NiPt$_{2}$Se$_{6}$ [C2/m, no. 12] (calculated at 600 K) was studied in r2SCAN+rVV10, where its phonon frequency at 50% of cumulative κ$_{lat}$ (grain size 100 nm) equals 64 1/cm and its phonon frequency at 90% of cumulative κ$_{lat}$ (grain size 100 nm) equals 110 1/cm.

Vanadium replacing In in CdInPS [R3m, no. 160] was studied in the study of a defect (r2SCAN+rVV10, along one configuration coordinate), where its FWHM of the defect emission band at 300 K equals 0.28 eV and its Huang–Rhys parameter S of the defect center equals 6.8.

Mo4Si [P213] was studied in DFT-r2SCAN, where its magnetic moment equals 0.00 Bohr magnetons per atom.

In3Ga4P6As [R3m] (+1.5% biaxial strain in the (0001) plane) was studied in DFT-PBEsol, where its volume equals 23.2 Å3/atom.

Within DFT-r2SCAN, LaAgSn [P6$_{3}$mc, no. 186] is found to have a CIE L* of 77, a colour parameter a* of 4, a CIE 1976 b* coordinate of -1 and a C*$_{ab}$ of 4.

A Zn-on-vanadium antisite (Zn$_{\mathrm{V}}$) in Zn$_{2}$VN$_{3}$ [Cmc2$_{1}$, no. 36] was studied in r2SCAN with HSE06 band edges, where its no-phonon line energy for electron trapping by the defect in charge state +2 equals 1.34 eV and its classical electron capture barrier ΔE$_{b}$ (initial charge +2) equals 0.12 eV.

F replacing O (FO) in C$_{6}$H$_{7}$BrO$_{3}$ [P2$_{1}$2$_{1}$2$_{1}$, no. 19] (4a position with (x, y, z) = (0.18, 0.53, 0.74)) was studied in r2SCAN+rVV10 with HSE06 band edges (remark: Its formation energy is below zero at every Fermi level, so either the crystal takes up this defect in bulk, or a competing phase that would limit it isn't listed), where its no-phonon line energy for electron trapping by the defect in charge state +1 equals 2.92 eV, its relaxation energy for electron capture in charge state +1 equals 1.15 eV, its mean phonon energy of the q → q − 1 electron-capture transition with q = +1 equals 99 meV, its classical electron capture barrier ΔE$_{b}$ (initial charge +1) equals 0.68 eV, its peak emission energy E$_{em}$ for electron capture at charge +1 (if radiative) equals 1.77 eV and its PL FWHM (300 K, electron capture, initial charge +1) equals 0.81 eV.

VCr$_{2}$Ga$_{2}$ [C2/m, no. 12] was studied in DFT-r2SCAN, where its bulk modulus B$_{0}$ equals 105 GPa.

Within r2SCAN+rVV10, Mg$_{2}$PdAgGeSb [I2$_{1}$2$_{1}$2$_{1}$, no. 24] is found to have a modulus of rigidity (G) of 28 GPa and a Young's modulus (Y) of 76 GPa.

Within r2SCAN+rVV10, K₃LiU₂Te₆ [C2/m] is found to have a μ$_{0M}$ of 0.11 T and a spin polarization at the Fermi level of 100 %.

cubic BaF$_{2}$(111) deposited on β-PbF$_{2}$(111) was studied in r2SCAN+rVV10, where its interfacial work of separation equals 0.781 J/m², its shortest interatomic distance across the interface equals 2.57 Å and its interfacial dipole energy equals -0.341 eV.

Sc$_{4}$RuCu [P4/mmm, no. 123] was studied in DFT-r2SCAN, where its spectral reflectance R(λ) at 450 nm equals 39 %, its spectral reflectance R(λ) at 550 nm equals 42 %, its spectral reflectance R(λ) at 633 nm equals 53 % and its spectral reflectance R(λ) at 650 nm equals 55 %.

Within r2SCAN with HSE06 band edges, a Ge vacancy (VGe) in alpha-PbO2-type germania (remark: further charges may be stable) is found to have an emission FWHM at 300 K for hole capture in charge state -2 of 0.48 eV.

Within r2SCAN+rVV10, C₈H₂₃AgN₂O₅ [P-1, No. 2] is found to have a second-order elastic constant C$_{11}$ of 22.3 GPa, a second-order elastic constant C$_{12}$ of 11.0 GPa, a second-order elastic constant C$_{13}$ of 17.0 GPa, a second-order elastic constant C$_{22}$ of 19.3 GPa, a second-order elastic constant C$_{23}$ of 16.7 GPa and a second-order elastic constant C$_{33}$ of 32.5 GPa.

Positive charge carriers (holes) in ordered Ba$_{0.75}$Ca$_{0.25}$Se [Cmmm, no. 65] was studied in HSE06 + SOC, where its Seebeck coefficient at 900 K and a carrier concentration of 1e+18 cm⁻³ equals 692 uV/K, its Seebeck coefficient at 900 K and a carrier concentration of 1e+19 cm⁻³ equals 495 uV/K, its Seebeck coefficient at 900 K and a carrier concentration of 1e+20 cm⁻³ equals 302 uV/K and its Seebeck coefficient at 900 K and a carrier concentration of 1e+21 cm⁻³ equals 139 uV/K.

Within DFT-r2SCAN, BaSnTeO$_{6}$ [P312, no. 149] is found to have a formation enthalpy of -1.96 eV per atom.

Within r2SCAN+U, CaFe$_{2}$SnO$_{6}$ [R3, no. 146] is found to have a magnetic moment of 0.00 Bohr magnetons per atom.

Within DFT-r2SCAN, LaNiAl4Ge2 [R-3m] is found to have an absolute value of eQV_zz/h at the nickel nucleus of 5.61 MHz, a highest-frequency Ni NQR line of 2.80 MHz, an EFG tensor eigenvalue V$_{zz}$ for Ge of -1.01 ×10²¹ V/m², a quadrupole asymmetry parameter for germanium of 0.00, an absolute value of eQV_zz/h at the germanium nucleus of 4.80 MHz and a highest-frequency Ge NQR line of 0.800 MHz.

Within r2SCAN+rVV10, cubic antiperovskite Sr$_{3}$AsN is found to have a mass per unit volume of 4.49 g/cm3, a decomposition energy ΔE$_{d}$ (compound minus competing phases) of 27 meV per atom and a cohesive energy of 3.85 eV per atom.

ScAlSi [Pnma, no. 62] was studied in DFT-r2SCAN, where its mean Bader atomic volume of scandium equals 11.6 Å3, its mean Bader atomic volume of aluminum equals 10.4 Å3 and its mean Bader atomic volume of silicon equals 29.0 Å3.

Interstitial H in tetragonal YOF [P4/nmm] (in the growth that favours it most) was studied in r2SCAN with HSE06 band edges, where its defect formation energy with E$_{F}$ halfway between the VBM and CBM equals 2.10 eV.

magnesium metasilicate [R32, no. 155] (pressure: 8 GPa) was studied in DFT-PBEsol, where its lowest optical phonon frequency at Γ (imaginary shown as negative) equals 234.6 1/cm, its orientation-averaged phonon thermal conductivity at 300 K equals 22.78 W m⁻¹ K⁻¹, its lattice thermal conductivity perpendicular to the c axis at 300 K equals 20.43 W m⁻¹ K⁻¹, its lattice thermal conductivity κ$_{L}$ along c at 300 K equals 27.48 W m⁻¹ K⁻¹ and its average κ$_{L}$ at 300 K (isotopically pure) equals 23.09 W m⁻¹ K⁻¹. Experimentally, MgSiO3 (enstatite, Pbca) at ambient pressure has a thermal conductivity of 4.34 W/(m K) (293 K).

BaCaCu2Si2 [P-3m1] was studied in DFT-r2SCAN, where its CIE L* equals 80, its colour parameter a* equals -2, its CIE 1976 b* coordinate equals 8 and its C*$_{ab}$ equals 8.

Within DFT-r2SCAN, the (010) surface of Ba2BiCu2S5 [C2/m] (ending in Ba2BiCu2S5 over Ba2BiCu2S5) is found to have a surface energy γ of 0.57 J/m².